First-principles data

crystal, symmetry, theory, "E(trial's own order) − E(lowest order found, collinear or not) [meV per magnetic atom]", noncollinear stabilization energy with the crystal structure held fixed [meV per magnetic atom], "∠(Si, Sj) for the closest spins that are neither parallel nor antiparallel [deg]", E(lowest collinear) − E(noncollinear) [meV per magnetic atom], noncoplanar stabilization energy relative to the most stable coplanar or collinear spin configuration [meV per magnetic atom], stabilisation of the most favourable collinear or non-collinear magnetic structure with respect to FM [meV per magnetic atom]
Fe₃GaRh₂O₉, P6₃/mcm, r2SCAN+U, 20.9, 23.9, 120, 20.9, 0.0, 297